First-principles data

## CsPb₂TiCl₈ (P-1, #2)
r2SCAN+U+rVV10 results
magnetisation: 0.034 T

## EuNi₅ (P6/mmm, #191)
DFT-r2SCAN results
magnetisation: 0.62 T
spin polarisation at Fermi level: 83 %

## C₂₀H₃₀F₆FeP (C2/m, #12)
r2SCAN+rVV10 results
magnetisation: 0.023 T

## Cs2UI4F2 (C2/m)
r2SCAN+U results
magnetisation: 0.060 T

## Ba₂LaPtO₆ (Fm-3m, #225)
DFT-r2SCAN results
magnetisation: 0.074 T
spin polarisation at Fermi level: -99 %

## MnRhGe (Pnma, #62)
DFT-r2SCAN results
magnetisation: 1.02 T
spin polarisation at Fermi level: -3 %

## NaCeCl₄ (P-1, #2)
r2SCAN+U results
magnetisation: 0.071 T

## Ca4Au (Pm-3m)
DFT-r2SCAN results
magnetisation: 0.009 T
spin polarisation at Fermi level: 13 %

## Cu₂Cr₃HfS₈ (Pmna, #53)
DFT-r2SCAN results
magnetisation: 0.38 T
spin polarisation at Fermi level: 72 %

## Ti9Nb4Al11 (Cmmm)
DFT-r2SCAN results
magnetisation: 0.064 T
spin polarisation at Fermi level: 12 %

## Sc₇V₉O₂₄ (P1, #1)
r2SCAN+U results
magnetisation: 0.47 T

## CrO(AsO₄) (P2₁/c, #14)
r2SCAN+U+rVV10 results
magnetisation: 0.15 T

## Tl2MnV2Se6 (C2/m)
r2SCAN+rVV10 results
magnetisation: 0.31 T
spin polarisation at Fermi level: 95 %

## CH₆O₈P₂Pu (P2₁/c, #14)
r2SCAN+rVV10 results
magnetisation: 0.27 T

## CoNi2Cu2 (P-3m1)
DFT-r2SCAN results
magnetisation: 0.68 T
spin polarisation at Fermi level: -60 %

## SrLa5Zn4 (P4/mmm)
DFT-r2SCAN results
magnetisation: 0.005 T
spin polarisation at Fermi level: 3 %

## C24H22Cl2CoN6O2 (P-1)
r2SCAN+rVV10 results
magnetisation: 0.061 T

## Ni₃PdO (Pm-3m, #221)
DFT-r2SCAN results
magnetisation: 0.39 T
spin polarisation at Fermi level: -78 %

## Sr5Mn3O12F (P63/m)
r2SCAN+U results
magnetisation: 0.22 T

## Li₄Ni₃Mn₃Te₂O₁₆ (Cm, #8)
r2SCAN+U results
magnetisation: 0.20 T

## LiBa₅Nb₄O₁₅ (R-3m, #166)
DFT-r2SCAN results
magnetisation: 0.033 T
spin polarisation at Fermi level: 66 %

## Cr₄RhIr₇ (P-1, #2)
DFT-r2SCAN results
magnetisation: 0.061 T
spin polarisation at Fermi level: -5 %

## Mn₅Si₃O₁₂ (I4₁/a, #88)
r2SCAN+U results
magnetisation: 1.29 T

## ScAm2TaO7 (Imma)
DFT-r2SCAN results
magnetisation: 0.96 T